Calculated properties

HfS$_5$SeSn$_2$ (space group P3m1) | HSE06+D3(BJ) | unit cell volume (Z = 1) 197.6 Å³ | volume per atom 21.95 Å³
PtS$_8$Sn$_2$V (space group Cm) | rVV10 | volume of the conventional unit cell 518.1 Å³ | number of atoms in the cell 24
Ag$_2$F$_4$MnO (space group Cmcm) | PBE+U | unit cell volume 520.3 Å³ | number of formula units Z 4
Ti$_2$ZnZr (space group P4mm) | r2SCAN+SOC | unit-cell volume 71.50 Å³ | number of atoms in the cell 4
K4InI5 (space group I4/m) | DFT-r2SCAN | volume of the unit cell 885.4 Å³ | number of formula units Z 2
N$_7$Sc$_5$Y$_2$ (space group R-3m) | DFT-r2SCAN | unit cell volume (hexagonal axes, 42 atoms) 519.3 Å³
Fe$_4$MnO$_8$Zn (space group F-43m) | PBE+U | volume of the unit cell (Z = 4) 632.2 Å³ | volume per atom 11.29 Å³
GeSi2 (space group P-3m1) | DFT-PBEsol | volume of the conventional unit cell (6 atoms) 125.9 Å³